Formula	Symmetry	Theory	Unit-cell volume [Å³]	Number of atoms in the cell
Ca2ZnWO6	#14	DFT (LDA)	224.8	20